Calculated properties

According to PET-OMat-S (machine-learned potential), ZrCo4P2 (space group P42/mnm) has an elastic constant C44 of 118.4 GPa, a Poisson's ratio (Hill average) of 0.285, a longitudinal speed of sound in a polycrystal of 6.759 km/s, a transverse speed of sound in a polycrystal of 3.706 km/s and an elastic Debye temperature of 537.5 K.

At the r2SCAN meta-GGA level, Cu7Ag (space group I4/mmm) shows a colour CIELAB (L*) of 86, a colour CIELAB (a*) of 1, a colour CIELAB (b*) of 8 and a colour CIELAB (C*) of 8.

According to r²SCAN+U, Cs4Co3F10 (space group P-1) has a rms displacement along one axis at 298 K (Cs) of 0.137 Å, a rms displacement along one axis at 298 K (Co) of 0.103 Å and a rms displacement along one axis at 298 K (F) of 0.141 Å.

At the SCAN level, CsCl-type iron monosilicide shows a density of states within about 0.2 eV of the Fermi level of 0.162 states/eV per atom.

At the r²SCAN+U level, the (11-20) surface of Ni2InSbO6 (space group R3) (O-terminated, with O and O beneath, from the bulk band edges) shows a surface ionization energy of 7.74 eV.

According to HSE06 hybrid DFT, MoBr3 (molybdenum tribromide) (space group Pmmn) has a formation energy of -0.84 eV/atom. Experiment gives MoBr3 (phase not stated) a formation enthalpy of -284 kJ/mol (298 K).

At the r2SCAN meta-GGA level, Si-site Mn (MnSi) in HfNi2Si2 (space group I4/mmm) (1 in 10) shows a substitution energy of 2.30 eV.

At the r2SCAN meta-GGA level, SrB4O7 (strontium tetraborate) (space group Pmn21) shows a mean Bader basin volume (Sr) of 15.6 Å³, a mean Bader basin volume (B) of 1.2 Å³ and a mean Bader basin volume (O) of 11.5 Å³.